Zn2(SeO4)(TeO3) (P21, No. 4) was studied in r²SCAN, where its electron polaron coupling constant α equals 4.14, its polaron binding energy for electrons equals 187 meV, its electron polaron effective mass equals 3.6 mₑ and its effective longitudinal optical phonon frequency equals 42 meV. PtZn8Ga2 (C2/m) was studied in r²SCAN, where its shortest Zn–Zn distance equals 2.53 Å, its shortest Pt–Zn distance equals 2.54 Å and its shortest Zn–Ga distance equals 2.60 Å. Mg3Hf2ZrN6 (C2/m, No. 12) (at 300 kelvin) was studied in r²SCAN, where its cubic anharmonicity of the forces at classical thermal amplitudes as a percentage of the harmonic term equals 11, its four-phonon percentage of the total scattering rate of heat-carrying phonons equals 7 and its wave-like tunneling share of κ_L in percent equals 4. Within r²SCAN+rVV10, Y3Te4 (C2/m) is found to have a modulus of elasticity in shear of 28.2 GPa, an elastic modulus (E) of 69.0 GPa, a Poisson's ratio ν of 0.22, a ρ_calc of 5.68 g/cm³, a modulus of hydrostatic compression of 41.6 GPa and a Ranganathan–Ostoja-Starzewski anisotropy index of 0.70. Within r²SCAN+rVV10, melt-quenched amorphous Al-Si-Sr-O (cation ratio Al:Si:Sr = 78:17:5) (remark: a learned potential made the glass; this method failed its lab check; its conductivities tend to be low) is found to have a thermal conductivity (Allen-Feldman, 300 K) of 1.24 W/(m·K) and a heat diffusivity at 300 K of 0.546 mm²/s. Within r²SCAN, La4NiSi3 (Pmm2, No. 25) is found to have a V_zz at the Ni nucleus of -4.95 ×10²¹ V/m², an EFG asymmetry (Ni) of 0.48, an absolute value of the nuclear quadrupole coupling constant of nickel of 19.4 MHz and a highest NQR transition frequency for Ni of 10.1 MHz. A Fe dopant on a Zn site in HgZnS2 (Cm, No. 8) (2a site (0.49, 0, 0.48), most favorable growth conditions for the defect) was studied in r²SCAN with HSE06 band edges (remark: further charges may be stable), where its ΔE_f(q = +1) with the Fermi energy at the VBM equals -0.70 eV, its ΔE_f(q = 0) with the Fermi energy at the VBM equals 0.24 eV and its ΔE_f(q = -1) with the Fermi energy at the VBM equals 2.32 eV. Within r²SCAN, TiV3Al2 (P4/nmm, No. 129) is found to have a magnetic moment of 0.00 μ_B/atom.